Calculated properties

We ran DFT-r2SCAN on cubic Ga12PtTb4 (Im-3m) and found that its superconducting transition temperature for μ* = 0.10 without 4f moments is 0.00 K and its superconducting transition temperature for μ* = 0.16 without 4f moments is 0.00 K.